Calculated properties

Formula; Space group; Case; Theory; Remark; Energy of H2S's fragments side by side in r2SCAN [eV]
Ni₄As₃P₂; P6̄m2; (0001) slab; r2SCAN; on (0001), next to P; -1.28